With rVV10, we obtain for Hf2Zr2Se7Te (space group Cm) (+2% [001] uniaxial strain) an average volume per atom of 27 Å3/atom.